Task: estimate the r²SCAN result for Ca1 Ga1 La2 O1 (space group P4/mmm).
Answer: CIELAB lightness 78, a* 1, CIELAB yellow-blue coordinate b* 4 and C*_ab 5

Task: estimate the r²SCAN result for Pt1 Si3 Y1 (space group P2/m).
Answer: CIELAB lightness 74, a* 2, CIELAB yellow-blue coordinate b* 0.00 and C*_ab 2

Q: What does r²SCAN give for Ca1 Ga2 Zn6 (space group P4/mmm)?
A: The CIELAB lightness is 85, the a* is 1, the CIELAB yellow-blue coordinate b* is -3 and the C*_ab is 3.

Q: What does r²SCAN give for Nb10Ga3Sn3 (space group Fmm2)?
A: The CIELAB lightness is 78, the a* is 0.00, the CIELAB yellow-blue coordinate b* is 2 and the C*_ab is 2.

Q: What does r²SCAN give for Au8ZnAl2 (space group C2/m)?
A: The CIELAB lightness is 88, the a* is 0.00, the CIELAB yellow-blue coordinate b* is 1 and the C*_ab is 1.

Q: What does r²SCAN give for Ga1 Pt3 Y4 (space group Pmm2)?
A: The CIELAB lightness is 73, the a* is 2, the CIELAB yellow-blue coordinate b* is -1 and the C*_ab is 3.

Q: What does r²SCAN give for La3 Rh2 Y2 (space group C2/m)?
A: The CIELAB lightness is 77, the a* is 1, the CIELAB yellow-blue coordinate b* is 4 and the C*_ab is 4.

Task: estimate the r²SCAN result for MgAg9Al2 (space group P4/mmm).
Answer: CIELAB lightness 89, a* -1, CIELAB yellow-blue coordinate b* 16 and C*_ab 16

Q: What does r²SCAN give for Sc2IrGa (space group P4/mmm)?
A: The CIELAB lightness is 77, the a* is 2, the CIELAB yellow-blue coordinate b* is 7 and the C*_ab is 7.

Q: What does r²SCAN give for Co4 Rh1 Zr1 (space group F-43m)?
A: The CIELAB lightness is 79, the a* is 3, the CIELAB yellow-blue coordinate b* is -3 and the C*_ab is 4.

Q: What does r²SCAN give for Sc5Ir6In (space group Immm)?
A: The CIELAB lightness is 77, the a* is 3, the CIELAB yellow-blue coordinate b* is 18 and the C*_ab is 19.

Q: What does r²SCAN give for YIr6Ge4 (space group P-6m2)?
A: The CIELAB lightness is 75, the a* is 0.00, the CIELAB yellow-blue coordinate b* is 1 and the C*_ab is 1.

Task: estimate the r²SCAN result for Co1 Ir1 (space group Pmmn).
Answer: CIELAB lightness 86, a* -1, CIELAB yellow-blue coordinate b* 1 and C*_ab 2

Q: What does r²SCAN give for Au1 La2 N1 Ru1 (space group P4/mmm)?
A: The CIELAB lightness is 81, the a* is -2, the CIELAB yellow-blue coordinate b* is 10 and the C*_ab is 10.

Q: What does r²SCAN give for Ge6 Ir7 Mg4 (space group Im-3m)?
A: The CIELAB lightness is 74, the a* is -2, the CIELAB yellow-blue coordinate b* is -1 and the C*_ab is 3.

Q: What does r²SCAN give for BaMnAgAs2 (space group I-4m2)?
A: The CIELAB lightness is 64, the a* is -4, the CIELAB yellow-blue coordinate b* is -3 and the C*_ab is 5.

Task: estimate the r²SCAN result for Al1 Ba1 Mg2 Pd1 (space group P4/mmm).
Answer: CIELAB lightness 76, a* -2, CIELAB yellow-blue coordinate b* -5 and C*_ab 5

Task: estimate the r²SCAN result for Ga1 Ir2 La1 Si1 (space group P4/nmm).
Answer: CIELAB lightness 75, a* -3, CIELAB yellow-blue coordinate b* -1 and C*_ab 3

Q: What does r²SCAN give for Ag1 Co1 Se2 (space group P21/m)?
A: The CIELAB lightness is 73, the a* is -3, the CIELAB yellow-blue coordinate b* is 7 and the C*_ab is 7.

Q: What does r²SCAN give for Cu1 Mo1 Pd6 (space group P4/mmm)?
A: The CIELAB lightness is 88, the a* is -1, the CIELAB yellow-blue coordinate b* is 3 and the C*_ab is 3.

Task: estimate the r²SCAN result for Cu1 La1 Mg3 (space group P21/m).
Answer: CIELAB lightness 86, a* -1, CIELAB yellow-blue coordinate b* 4 and C*_ab 4

Q: What does r²SCAN give for Ag2 Au1 Zn5 (space group I4/mmm)?
A: The CIELAB lightness is 87, the a* is 1, the CIELAB yellow-blue coordinate b* is 3 and the C*_ab is 3.

Task: estimate the r²SCAN result for Hf4C2BiS (space group P-6m2).
Answer: CIELAB lightness 79, a* -2, CIELAB yellow-blue coordinate b* 8 and C*_ab 8

Q: What does r²SCAN give for Mg1 Ti1 Zr3 (space group C2/m)?
A: The CIELAB lightness is 82, the a* is 0.00, the CIELAB yellow-blue coordinate b* is 1 and the C*_ab is 1.